Simulation summary

crystal  symmetry  functional  result
SnO  Pmn2_1  PET-MAD-S 1.6+D3(BJ) (machine-learned potential)  cell volume (Z = 2) 77.22 Å³
LuMn2Ge2  I4/mmm  r2SCAN  cell volume (Z = 2) 172.5 Å³
Li3SnSb3Te6Se  R3  r2SCAN  cell volume (hexagonal axes) 1218 Å³; number of atoms in the cell 42
Ta4Si3  Cmcm  r2SCAN  cell volume (28 atoms) 439.3 Å³
Rb2ZrSb2  Ibam  PET-OMat-S (machine-learned potential)  cell volume 895.9 Å³; number of formula units Z 4
SiGe3C4  Cm  PET-MAD-S 1.6+D3(BJ) (machine-learned potential)  cell volume (32 atoms) 365.1 Å³; volume per atom 11.41 Å³
LaInH  P4/mmm  r2SCAN  cell volume (Z = 1) 61.32 Å³
CsNbCl3  P6_3/mmc  PBE  cell volume 294.3 Å³; number of formula units Z 2
RuCoCu2  Fm-3m  PBE  cell volume 199.3 Å³; number of atoms in the cell 16
CdHg5Te6  P31m  Stillinger-Weber (force field)  cell volume 404.9 Å³; number of atoms in the cell 12
MoPtSi  Pnma  HISS  cell volume (Z = 4) 169.4 Å³; volume per atom 14.12 Å³
V2SnMoO8  Immm  PET-OMat-S (machine-learned potential)  cell volume 271.0 Å³; number of formula units Z 2
Lu3TaO7  C222_1  r2SCANh  cell volume (44 atoms) 559.2 Å³; volume per atom 12.71 Å³
KNbSe3  Pm-3m  PBEsol  cell volume (5 atoms) 128.9 Å³
SrCaCu2Ga2  P-3m1  vdW-DF3-opt1  cell volume 125.6 Å³; number of atoms in the cell 6
RhNiPb4  I422  PBE  cell volume 270.8 Å³; number of atoms in the cell 12; volume per atom 22.57 Å³